Crystal	Space group	System	Method	Remark	Result
tetragonal ordered YTaGe₀.₅Si₀.₅	P4mm	-	r2SCAN meta-GGA	-	intrinsic resistivity at 300 K 84.8 μΩ-cm
tetragonal Cu₃AlTe₄	I-42m	-	PET-OMAD-S (machine-learned potential)	-	volume per atom 25.7 Å^3/atom
MgZnSn2As4	I-4	-	r2SCAN+rVV10	-	average linear thermal expansion coefficient at 300 K 5.2 ×10⁻⁶ K⁻¹; linear thermal expansivity α averaged over the range 300–1000 K 5.7 ×10⁻⁶ K⁻¹; mean linear CTE at 300 K (full QHA) 5.3 ×10⁻⁶ K⁻¹; average Gruneisen parameter at 300 K 0.61; isochoric temperature derivative of pressure at 300 K 0.91 MPa/K; ZPE-induced relative change in equilibrium volume 0.36 % of volume
ZnTe(110) deposited on AlSb(110)	-	-	r2SCAN+rVV10 with HSE06 band edges	-	valence band offset of ZnTe with respect to AlSb -0.378 eV; conduction band offset of ZnTe with respect to AlSb 0.102 eV
monoclinic AgIr(SO₄)₂	C2/m	cadmium atom occupying a silver lattice site (Cd(Ag))	r2SCAN with HSE06 band edges	further charges may be stable	zero-phonon line for hole capture in charge state 0 2.19 eV; structural relaxation energy after a defect of charge 0 captures a hole 1.12 eV; mean phonon energy E_ph for capture of a hole by the 0 charge state 63 meV; lower bound on the Huang–Rhys factor S for hole capture in charge state 0 17.7; classical activation barrier to radiationless hole capture at a centre of charge 0 0.26 eV; PL band maximum ħω_max for radiative capture of a VBM hole in charge state 0 1.08 eV
orthorhombic BaIn₂	Imma	-1.5% biaxial strain in the (001) plane	GGA-PBEsol	-	volume per atom 30.6 Å^3/atom
trigonal lead borophosphate	P3₁21	electron transport	r2SCAN with spin–orbit coupling	-	maximum S²σ/τ at 300 K 8.4 ×10¹⁰ W/(m K² s); maximum S²σ/τ at 600 K 12 ×10¹⁰ W/(m K² s); maximum S²σ/τ at 900 K 14 ×10¹⁰ W/(m K² s)
CaZrP2	I41/amd	-	r2SCAN meta-GGA	-	formation energy from the elements -1.41 eV/atom
tetragonal Ba₂Au₃Sn₄Bi	P-4m2	-	r2SCAN meta-GGA	-	Im ε_inter at ħω = 0.5 eV 70; Im ε_inter at ħω = 0.75 eV 43; Im ε_inter at ħω = 1 eV 30; Im ε_inter at ħω = 1.25 eV 24; Im ε_inter at ħω = 1.5 eV 26; Im ε_inter at ħω = 2 eV 20
tetragonal Ni₁₂Al₃Sn	P4/mmm	-	r2SCAN with spin–orbit coupling	-	spin magnetisation 0.19 T
cubic CdS(110) deposited on AlInP₂(100) [zincblende (110)]	-	-	r2SCAN+rVV10 with HSE06 band edges	not checked against measurements	valence band offset of CdS with respect to AlInP₂ -0.91 eV; conduction band offset of CdS with respect to AlInP₂ -0.99 eV
SrAu2AgAl2	P-3m1	(11-20) surface, 8.8 Å film	GGA-PBEsol	-	surface energy σ 1.04 J/m^2